Simulation summary

- orthorhombic Ga1 Pd2 Pt5 (Pbam): r²SCAN states at Fermi level with spin-orbit coupling 0.91 per eV per atom
- ZnS (P63mc): HSE06 calculated band gap 3.39 eV [experiment: ZnS (sphalerite, F-43m): band gap = 3.6 eV]
- Sr2CrO5 (C2/m): a test of r2SCAN+U's magnetic order (no splitting calculated) (remark: not an altermagnet) mean altermagnetic splitting in HSE06 0.000 eV
- triclinic Fr1 H4 K1 (P1): r²SCAN distance to the next valence band 0.18 eV
- monoclinic Au2 Pd5 Zn2 (C2/m): r²SCAN interband ε2 (3 eV) 10, interband ε2 (5 eV) 5.5
- CaPdIn (P31m), Pt substituting for Pd (next to 3 Ca and 6 In), 1 in 9: PBEsol density of states within about 0.4 eV of the Fermi level 0.492 states/eV per atom
- tetragonal Al2 Co9 Y1 (P4/mbm): r2SCAN + spin-orbit coupling spin magnetisation 1.08 T
- orthorhombic Bi1 C4 F3 K4 O12 S1 Sr3 (Pmm2), (010) facet: r2SCAN+rVV10 surface energy 0.25 J/m²
- triclinic C14H15BrO4S (P-1): r2SCAN+rVV10 electron mass (at 22° from a) 7.8 m_e, electron mass (at 11° from [1−11]) 9.1 m_e, electron mass (at 19° from [1−1−1]) 43 m_e
- monoclinic O3 W1 (P21/c), (001) facet, outermost layer O, subsurface WO2: r²SCAN surface energy 0.43 J/m²
- rhombohedral Ni1 Pd3 S8 (R-3m): PBEsol+DMFT largest lasting moment of a d shell in the paramagnet 0.047 μB, largest instantaneous moment of a d shell 1.106 μB
- Hg0.5625Cd0.4375S0.75Se0.25/Hg0.1875Cd0.8125Se heterojunction, coherently strained to (001)-oriented InP: HSE06 + spin-orbit coupling electron barrier from the first layer into the second 0.308 eV, hole barrier from the first layer into the second -0.208 eV, calculated first layer's gap 0.860 eV, calculated second layer's gap 0.959 eV